Calculated properties

When K$_{3}$Nb$_{8}$O$_{21}$ (space group P6$_{3}$/mcm, no. 193) is calculated with r²SCAN, the bandwidth of hyperbolic dispersion is 0.00 eV and the average interband ε₂ between 800 and 2500 nm is 0.78.
When Mg$_{8}$Pd$_{2}$In (space group C2/m, no. 12) is calculated with r²SCAN, the bandwidth of hyperbolic dispersion is 0.00 eV and the average interband ε₂ between 800 and 2500 nm is 56.
When SrNiSn (space group P4/nmm) is calculated with r²SCAN, the bandwidth of hyperbolic dispersion is 0.00 eV and the average interband ε₂ between 800 and 2500 nm is 14.
We ran r²SCAN on Mg$_{2}$ZrPd$_{8}$ (space group C2/m, no. 12) and found that its bandwidth of hyperbolic dispersion is 0.00 eV and its average interband ε₂ between 800 and 2500 nm is 40.
When Rh$_{5}$Al$_{6}$ (space group Immm, no. 71) is calculated with r²SCAN, the bandwidth of hyperbolic dispersion is 0.00 eV and the average interband ε₂ between 800 and 2500 nm is 27.
We ran r²SCAN on Ba$_{2}$MgZn (space group P4/mmm, no. 123) and found that its bandwidth of hyperbolic dispersion is 0.00 eV and its average interband ε₂ between 800 and 2500 nm is 25.